Calculations on hexagonal Hf3SiC2 in P6_3/mmc with DFT (r2SCAN) yield an E_hull of 58 meV per atom, an E_coh of 7.45 eV per atom, a density of states at the Fermi energy of 0.27 per eV per atom, a bare Sommerfeld coefficient of 3.78 mJ/(mol K²), a density ρ of 11.2 g/cm3 and an energy of formation including the spin-orbit interaction of -0.953 eV per atom.